DFT results

Formula  Method  Birefringence  Refractive index
LiNbO3-type zinc metastannate  HSE06, of the electrons alone, at long wavelengths  0.031  2.007